Simulation summary

SnLiCsBr5Cl (No. 1) was studied in HSE06, where its mean distance from Br to its 2 nearest neighbours equals 2.694 Å.